Computed values

* NiGa2S4 in P-3m1: r²SCAN+rVV10 electron density of states mass 1.5 m_e, effective density of conduction states at 300 K 4.7e+19 per cm³, distance to the next conduction band of its spin 0.00 eV, hole mass 1.1 m_e, hole density of states mass 3.0 m_e, effective density of valence states at 300 K 1.3e+20 per cm³